DFT results

Crystal & Symmetry & Functional & Remark & Result \\
\hline
cubic NbGe & No. 198 & PBEsol & - & volume of the unit cell (8 atoms) 132.6 Å³ \\
triclinic Y₂K₂Si₂SeS₇ & No. 1 & r2SCAN & - & volume of the unit cell 352.4 Å³; number of formula units Z 1 \\
delta-GaSe & P63mc & SevenNet-l3i5+D3(BJ) (machine-learned potential) & - & volume of the unit cell 393.0 Å³; number of atoms in the cell 16; volume per atom 24.56 Å³ \\
orthorhombic Zn₂MgO₃ & No. 44 & r2SCAN+D3(BJ)-ATM & - & volume of the unit cell 140.5 Å³; number of atoms in the cell 12; volume per atom 11.71 Å³ \\
CaBeAlPN4 & P31 & r2SCAN & - & volume of the unit cell (Z = 3) 242.2 Å³; volume per atom 10.09 Å³ \\
Co3PtNi2 & P3m1 & HSE06 & doubtful: the cell isn't fully relaxed & volume of the unit cell (6 atoms) 76.69 Å³ \\
rhombohedral AlGa₈Pd₆ & No. 148 & PBEsol & - & volume of the unit cell (hexagonal axes) 718.6 Å³; number of atoms in the cell 45 \\
ErPdBi & F-43m & MACE-MPA-0 (machine-learned potential) & - & volume of the unit cell (Z = 4) 297.1 Å³ \\
monoclinic ZnRb₂SbH & No. 11 & r2SCAN+rVV10 & - & volume of the unit cell 313.6 Å³; number of formula units Z 2 \\
orthorhombic Rh₂B & No. 62 & r2SCAN & - & volume of the unit cell (Z = 4) 137.6 Å³ \\
Cs2CuIrBr6 & Fm-3m & PBEsol & - & volume of the unit cell 1097 Å³; number of atoms in the cell 40 \\
trigonal MgCsSbCl₆ & No. 149 & r2SCAN+rVV10 & - & volume of the unit cell (Z = 1) 298.8 Å³; volume per atom 33.20 Å³ \\
tetragonal In₄NSb₃ & No. 115 & WC & - & volume of the unit cell 232.9 Å³; number of formula units Z 1; volume per atom 29.12 Å³ \\
trigonal Al₂GaPSb₂ & No. 156 & LDA & - & volume of the unit cell 151.4 Å³; number of atoms in the cell 6; volume per atom 25.24 Å³ \\
rhombohedral Zr₃N₄ (trizirconium tetranitride) & No. 166 & vdW-DF-cx & - & volume of the unit cell (hexagonal axes, 21 atoms) 256.3 Å³; volume per atom 12.20 Å³ \\
orthorhombic Y₃MgN & No. 47 & PET-OMat-S (machine-learned potential) & - & volume of the unit cell (Z = 1) 118.5 Å³; volume per atom 23.71 Å³ \\
K5Pd7Sc5Te19 & P3m1 & r2SCAN+rVV10 & - & volume of the unit cell (36 atoms) 992.9 Å³ \\
trigonal Cu₇Cs & No. 164 & r2SCAN+rVV10 & - & volume of the unit cell 1431 Å³; number of atoms in the cell 64; volume per atom 22.36 Å³ \\
tetragonal Zn₂Ni₃Ti & No. 123 & PBEsol & - & volume of the unit cell 71.82 Å³; number of atoms in the cell 6; volume per atom 11.97 Å³ \\
Pb7SnS8 & P4/mmm & PET-OMat-S (machine-learned potential) & - & volume of the unit cell 428.7 Å³; number of atoms in the cell 16; volume per atom 26.79 Å³ \\
tetragonal CoFe₃Li₄As₄ & No. 111 & r2SCAN & - & volume of the unit cell 196.3 Å³; number of formula units Z 1 \\
wurtzite magnesium telluride & - & r2SCAN+SOC & - & volume of the unit cell (4 atoms) 135.0 Å³ \\
tetragonal Ru₃WAl₂Ti₂ & No. 99 & rMS-RPBEl & - & volume of the unit cell (8 atoms) 115.3 Å³ \\
tetragonal Mn₂Ce₂RaO₇ & No. 139 & r2SCAN+U & - & volume of the unit cell 325.9 Å³; number of atoms in the cell 24; volume per atom 13.58 Å³ \\